Simulation summary

TcF4 (Fdd2, No. 43); r2SCAN; net magnetic moment 0.00 μB per formula unit